DFT results

r2SCAN predicts that Hf2TiIn (space group I4/mmm) has a Hf-5d N(E_F) per eV per Hf atom of 0.66, a Ti-3d N(E_F) per eV per Ti atom of 0.73, an In-5s N(E_F) per eV per In atom of 0.020 and an In-5p N(E_F) per eV per In atom of 0.36.
r2SCAN predicts that YCu₂In₅ (space group Immm) has an Y-4d N(E_F) per eV per Y atom of 0.58, a Cu-3d N(E_F) per eV per Cu atom of 0.063, an In-5s N(E_F) per eV per In atom of 0.078 and an In-5p N(E_F) per eV per In atom of 0.20.
r²SCAN+rVV10 predicts that BaAu2Sb2 (space group P21/m) has a Ba-5d N(E_F) per eV per Ba atom of 0.24, an Au-5d N(E_F) per eV per Au atom of 0.13, a Sb-5s N(E_F) per eV per Sb atom of 0.038 and a Sb-5p N(E_F) per eV per Sb atom of 0.53.
r2SCAN gives CaZn₂Sn₂ (space group P2₁/m) a Ca-3d N(E_F) per eV per Ca atom of 0.13, a Zn-3d N(E_F) per eV per Zn atom of 0.005, a Sn-5s N(E_F) per eV per Sn atom of 0.029 and a Sn-5p N(E_F) per eV per Sn atom of 0.19.
r2SCAN predicts that Ti₈C₄N₃ (space group C2/m) has a Ti-3d N(E_F) per eV per Ti atom of 0.45, a C-2p N(E_F) per eV per C atom of 0.091 and a N-2p N(E_F) per eV per N atom of 0.087.
r2SCAN gives SrPtZn (space group Pnma) a Sr-4d N(E_F) per eV per Sr atom of 0.32, a Pt-5d N(E_F) per eV per Pt atom of 0.13 and a Zn-3d N(E_F) per eV per Zn atom of 0.005.
r2SCAN predicts that Rb3CdF6 (space group P21/c) has a Cd-4d N(E_F) per eV per Cd atom of 1.51 and a F-2p N(E_F) per eV per F atom of 1.10.
r2SCAN predicts that Nb₅Ga₃ (space group I4/mcm) has a Nb-4d N(E_F) per eV per Nb atom of 0.71, a Ga-4s N(E_F) per eV per Ga atom of 0.016 and a Ga-4p N(E_F) per eV per Ga atom of 0.14.
r2SCAN predicts that YRh₆Ge₄ (space group P-6m2) has an Y-4d N(E_F) per eV per Y atom of 0.33, a Rh-4d N(E_F) per eV per Rh atom of 0.43, a Ge-4s N(E_F) per eV per Ge atom of 0.047 and a Ge-4p N(E_F) per eV per Ge atom of 0.14.
r2SCAN predicts that Zr3Ru2Rh (space group P4/mmm) has a Zr-4d N(E_F) per eV per Zr atom of 0.44, a Ru-4d N(E_F) per eV per Ru atom of 0.40 and a Rh-4d N(E_F) per eV per Rh atom of 0.53.
r²SCAN+rVV10 predicts that Hg₄Se₃S (space group Pmn2₁) has a Hg-5d N(E_F) per eV per Hg atom of 0.001, a Se-4p N(E_F) per eV per Se atom of 0.009 and a S-3p N(E_F) per eV per S atom of 0.008.
r2SCAN gives MnPt₃Ga (space group C2/c) a Mn-3d N(E_F) per eV per Mn atom of 0.22, a Pt-5d N(E_F) per eV per Pt atom of 0.31, a Ga-4s N(E_F) per eV per Ga atom of 0.066 and a Ga-4p N(E_F) per eV per Ga atom of 0.25.